With r2SCAN meta-GGA, we obtain for La₂Rh₂Ga (No. 71) an optical reflectivity R at 450 nm of 48 %, an optical reflectivity R at 550 nm of 46 %, an optical reflectivity R at 633 nm of 50 % and an optical reflectivity R at 650 nm of 51 %.